First-principles data

## PtAgSn₂ [P-3m1, #164]
r2SCAN results
hyperbolic spectral bandwidth Δ(ħω): 0.00 eV
interband ε_2 averaged over 800–2500 nm: 39

## K2TeBr4I2 [C2/m], (001) surface, 6.4 Å film
HISS results
surface electron affinity: 3.74 eV

## Cu₆TaNbSe₈ [F-43m, #216], temperature: 600 K
r2SCAN results
phonon thermal conductivity (κ_ph): 2.6 W/m-K
isotopically pure lattice thermal conductivity: 2.7 W/m-K
lattice thermal conductivity at a crystallite size of 100 nm: 1.5 W/m-K
lattice component of thermal diffusivity: 1.5 mm²/s
constant-volume heat capacity: 1.80 MJ/(m³ K)
heat-capacity-weighted anharmonic phonon linewidth as a percentage of frequency: 5.6

## Tl₂Mn₂CrS₆ [C2/m, #12]
r2SCAN results
NN Mn–S separation: 2.40 Å
NN Cr–S separation: 2.42 Å
NN Tl–S separation: 3.14 Å

## Li₃IrH₆ [Pnma, #62]
HSE06 results
theoretical smallest valence-to-conduction band separation at the same k-point: 4.41 eV
theoretical band gap including spin-orbit coupling: 4.09 eV
theoretical direct gap E_g,dir with spin-orbit coupling included: 4.22 eV

## Cs₂Al₂As₂O₇(010) [Imm2, #44], terminated by a half-occupied layer of Cs₂O over AlO
r2SCAN results
surface energy γ: 0.81 J/m^2

## BaAsSe₃ [P2₁/c, #14]
r2SCAN+rVV10 results
elastic stiffness constant C11: 38.1 GPa
elastic stiffness constant C12: 22.1 GPa
elastic stiffness constant C13: 23.0 GPa
elastic stiffness constant C22: 33.1 GPa
elastic stiffness constant C23: 23.2 GPa
elastic stiffness constant C33: 43.0 GPa

## Ca₄(CN₂)N₂ [Pnma, #62], holes
HSE06 + SOC results
maximum S²σ/τ at 300 K: 10 ×10¹⁰ W/(m K² s)
maximum S²σ/τ at 600 K: 13 ×10¹⁰ W/(m K² s)
maximum S²σ/τ at 900 K: 14 ×10¹⁰ W/(m K² s)